Task: estimate the r2SCAN+rVV10 result for CsLaTiS₄ in P2₁2₁2₁, no. 19.
Answer: distance to the convex hull 4 meV per atom, crystal binding energy relative to isolated atoms 5.12 eV per atom and ρ 3.58 g/cm³

Task: estimate the r2SCAN+rVV10 result for C₄H₅CuN₂S₃ in P2₁/c, no. 14.
Answer: distance to the convex hull 188 meV per atom, crystal binding energy relative to isolated atoms 4.40 eV per atom and ρ 2.18 g/cm³